DFT-r2SCAN gives ordered CdSe₀.₈Te₀.₂ (space group No. 160) a conduction-band effective mass of 0.08 m₀.
DFT-r2SCAN gives 9R elemental lithium a net magnetization of 0.00 μB/atom.
DFT-r2SCAN predicts that the (010) surface of AgOF (space group P-1) (ending in F over Ag, from the bulk band edges) has an E_vac − E_VBM of 5.91 eV.
r2SCAN+U predicts that a randomly substituted solid solution of V₀.₁₂₅Sn₀.₈₇₅O₂ (space group No. 65) (remark: The cell didn't keep the structure that is given, since the atoms of one kind of site moved 0.13 Å together, so its values are those of a distorted form) has an average length of the vanadium–oxygen bonds in this structure of 1.98 Å and an average length of the tin–oxygen bonds in this structure of 2.06 Å.
DFT-r2SCAN predicts that ReMg₂LiN₄ (space group No. 31) (at 600 K) has a frequency below which phonons contribute 50% of κL in 100 nm grains of 89 cm⁻¹ and a frequency below which phonons contribute 90% of κL in 100 nm grains of 236 cm⁻¹.
r2SCAN+rVV10 shifted to the HSE06 gap predicts that K2PtSe2 (space group Immm) has a calculated absorption onset relative to the band gap of 0.82 eV, a lowest photon energy with direct absorption coefficient α_dir ≥ 10 μm⁻¹ of 3.11 eV, an absorption coefficient at 589 nm from direct transitions of 0.00 per μm and an ideal solar conversion efficiency of a 0.5 micron thick PV cell without phonon-assisted absorption of 5.7 %.
DFT-PBEsol gives a sodium substitutional on molybdenum (Na_Mo) in MAX-phase GaMo₂C (1 in 16) a near-Fermi-level density of states (DOS, window half-width ≈ 0.4 eV) of 0.541 states/eV per atom.
r2SCAN+rVV10 gives RhLaSb (space group No. 109) an antimony electric field gradient (Vzz) of 3.35 ×10²¹ V/m², an EFG asymmetry parameter η at the Sb site of 0.77, a modulus of the antimony nuclear quadrupole coupling e²Qq/h of 43.9 MHz and a max. NQR freq. (Sb) of 12.1 MHz.
r2SCAN+rVV10 gives Ca₃Ba₃Li₈Si₄N₁₂ (space group No. 12) a density of 3.87 g/cm^3, an E_compound − E_competing phases of 91 meV atom⁻¹ and a cohesive energy (E_coh) of 4.47 eV per atom.
DFT-PBEsol gives Hg2Cd4TeSSe4 (space group Cm) a mean atomic volume of 28.7 Å³/atom.
r2SCAN with HSE06's shift predicts that amorphous Ga17Se83 has a n at 1550 nm of 2.643.
MEAM (force field) predicts that Fe₉Co₂Mn (space group No. 123) has a G_VRH of 42.00 GPa, a modulus of elasticity (Hill average) of 117.1 GPa, a second-order elastic constant C11 of 200.3 GPa, a second-order elastic constant C12 of 186.7 GPa, a second-order elastic constant C13 of 170.1 GPa and a second-order elastic constant C33 of 213.3 GPa.
r2SCAN shifted to the HSE06 gap gives dysprosium hexacyanocobaltate(III) (space group No. 194) an ordinary index no at 589 nm (E ⊥ c) of 1.57 and a c-axis refractive index at 589 nm of 1.60.
r2SCAN+rVV10 predicts that La2SiO4Se (space group Pbcm) has a G of 51 GPa and a modulus of elasticity in tension of 134 GPa.
DFT-r2SCAN predicts that the (001) surface of Ca3Ga4Ge2 (space group C2/m) (ending in Ga over Ca) has a mean tensile surface stress (τ11 + τ22)/2 of 1.0 N/m.
DFT-r2SCAN predicts that anatase HfO2 (space group I41/amd) has a Hf 5d orbital occupancy per atom of 1.7, an occupied Hf 5d band center relative to the valence band maximum of -2.82 eV, an O 2p orbital occupancy per atom of 4.9 and an occupied O 2p band center relative to the valence band maximum of -1.85 eV.